Computed values

* Se3 Ta1 Tl1 in Pnma, #62: HSE06+D3 unit cell volume 486.2 Å³, number of formula units Z 4
* Gd1 Ir2 in Fd-3m, #227: vdW-DF2 unit cell volume (24 atoms) 477.8 Å³
* Ga3In2P2Sb3 in I-4m2: SevenNet-l3i5 (machine-learned potential) unit cell volume 565.5 Å³, number of atoms in the cell 20
* Ru6 Sc5 Si1 in Immm, #71: r²SCAN unit cell volume 372.5 Å³, number of formula units Z 2, volume per atom 15.52 Å³
* C1 Ru1 Ti2 in P6_3/mmc, #194: r²SCAN unit cell volume (Z = 2) 100.6 Å³
* As1 Sc1 Sr1 in P4/nmm, #129: HSE unit cell volume 177.4 Å³, number of atoms in the cell 6
* Nb3 O10 Pa1 in P6mm, #183: r2SCAN+rVV10 unit cell volume 188.9 Å³, number of atoms in the cell 14, volume per atom 13.49 Å³
* S2 Se3 Te1 Zn6 in Cm, #8: PET-OMat-S (machine-learned potential) unit cell volume 559.9 Å³, number of atoms in the cell 24, volume per atom 23.33 Å³
* Na1 Rh1 S2 in R-3m, #166: r²SCAN unit cell volume (hexagonal axes, 12 atoms) 254.4 Å³, volume per atom 21.20 Å³
* ordered ZnW0.5Mo0.5N2 in P-6m2, #187: r²SCAN unit cell volume (8 atoms) 78.40 Å³
* O4 W2 Zn1 in Fd-3m, #227: r²SCAN unit cell volume (56 atoms) 619.2 Å³
* H3 Rh1 in R-3c, #167: SevenNet-l3i5 (machine-learned potential) (remark: doubtful: it relaxed to a cell whose proportions differ from the given one's by over 8%) unit cell volume (hexagonal axes) 183.1 Å³, number of atoms in the cell 24